When K2H4CoS2O10 (space group P-1) is calculated with PBEsol, the unit cell volume (Z = 1) is 218.8 Å³. When C18H8N4Te2 (space group C2/m) is calculated with r²SCAN+D3(BJ), the unit cell volume (64 atoms) is 695.0 Å³. When In5P2As3 (space group #119) is calculated with GFN1-xTB (tight binding), the unit cell volume is 548.8 Å³ and the number of formula units Z is 2. We ran r²SCAN on Sc4Co4Ge7 (space group #139) and found that its unit cell volume (Z = 4) is 905.4 Å³. When PtIn2GeS5 (space group Cmcm) is calculated with r²SCAN+rVV10, the unit cell volume is 739.4 Å³ and the number of formula units Z is 4. When GeSiO4 (space group #216) is calculated with SevenNet-0+D3(BJ) (machine-learned potential), the unit cell volume is 456.2 Å³, the number of formula units Z is 4 and the volume per atom is 19.01 Å³. When Li2AuSb (space group #216) is calculated with r²SCAN, the unit cell volume (16 atoms) is 281.6 Å³. When W3Mo4 (space group #12) is calculated with PBEsol, the unit cell volume (Z = 2) is 217.2 Å³ and the volume per atom is 15.51 Å³. When Sc3SiSb (space group #129) is calculated with r²SCAN, the unit cell volume is 223.6 Å³, the number of atoms in the cell is 10 and the volume per atom is 22.36 Å³. We ran r²SCAN on MgZnHf2O6 (space group #146) and found that its unit cell volume (hexagonal axes) is 345.0 Å³ and its number of formula units Z is 3. When Rb2YCuCl6 (space group #225) is calculated with PBEsol, the unit cell volume (40 atoms) is 1051 Å³ and the volume per atom is 26.27 Å³. We ran r²SCAN on Sr3SnBr4F4 (space group #99) and found that its unit cell volume is 263.3 Å³ and its number of formula units Z is 1. When hexagonal Na3Sb (space group P63/mmc) is calculated with PET-OMAD-S (machine-learned potential), the unit cell volume is 231.3 Å³ and the number of formula units Z is 2. We ran LDA on Ge3ZrO8 (space group P-4m2) and found that its unit cell volume (Z = 1) is 118.8 Å³ and its volume per atom is 9.899 Å³. We ran MACE-MPA-0 (machine-learned potential) on α-cristobalite SiO2 (space group #96) and found that its unit cell volume is 186.1 Å³, its number of atoms in the cell is 12 and its volume per atom is 15.51 Å³. When Mg(CN)2 (space group #215) is calculated with r²SCAN, the unit cell volume (Z = 2) is 237.5 Å³. When Ti2CoS3 (space group #182) is calculated with PBEsol (remark: not the ground state), the unit cell volume (12 atoms) is 168.7 Å³. When GaAlNSb (space group #25) is calculated with SevenNet-0 (machine-learned potential) (remark: doubtful: it relaxed to a cell whose proportions differ from the given one's by over 8%), the unit cell volume is 75.40 Å³, the number of formula units Z is 1 and the volume per atom is 18.85 Å³. We ran MACE-MPA-0 (machine-learned potential) on HfTaC2 (space group #8) and found that its unit cell volume (24 atoms) is 282.6 Å³. We ran r²SCAN on Ta2BC (space group #63) and found that its unit cell volume is 181.1 Å³ and its number of atoms in the cell is 16. When LaSc3O6 (space group #7) is calculated with r²SCAN, the unit cell volume is 984.8 Å³, the number of formula units Z is 8 and the volume per atom is 12.31 Å³. When CuSi2P3 (space group #44) is calculated with PET-OMAD-S (machine-learned potential), the unit cell volume (Z = 2) is 212.2 Å³. When HfZr2O6 (space group #164) is calculated with r²SCAN, the unit cell volume (Z = 1) is 97.89 Å³. When SrVNiAs2 (space group #119) is calculated with r²SCAN, the unit cell volume is 197.6 Å³ and the number of atoms in the cell is 10.